ordered NaIn$_{0.5}$Ga$_{0.5}$S$_2$ in Amm2 was studied in WC (remark: doubtful: it includes the strain energy of another functional's geometry), where its formation energy from the elements equals -0.9 eV atom⁻¹.

ScPSe in Pnma was studied in r²SCAN, where its formation energy from the elements equals -1.4 eV atom⁻¹.

Co$_3$ZnAl$_2$ in P4/mmm was studied in PET-OMat-S (machine-learned potential), where its formation energy from the elements equals -0.4 eV atom⁻¹.

Ca$_2$AlC$_4$ in I4/mmm was studied in PBEsol, where its formation energy from the elements equals 1.3 eV atom⁻¹.

Within r²SCAN, TaRhAu$_2$ in Pmma is found to have a formation energy from the elements of -0.3 eV atom⁻¹.

Y3C in C2/m was studied in optB86b-vdW, where its formation energy from the elements equals -0.2 eV atom⁻¹.

Within r2SCAN+U, K$_3$CuO$_2$ in P4$_2$/mnm is found to have a formation energy from the elements of -1.2 eV atom⁻¹.

Within r2SCAN+U, MnP$_4$O$_{11}$ in P2$_1$/c is found to have a formation energy from the elements of -2.4 eV atom⁻¹.